DFT results

Ti3B4N (space group R-3m)
functional: DFT-r2SCAN
magnetic moment per atom: 0.00 μB per atom

W2Mo (space group Cmcm)
functional: DFT-r2SCAN
magnetic moment per atom: 0.00 μB per atom

Mn2TiO6 (space group C2/m)
functional: r2SCAN+U
magnetic moment per atom: 0.00 μB per atom

LiAlW2N4 (space group P-3m1)
functional: DFT-r2SCAN
magnetic moment per atom: 0.00 μB per atom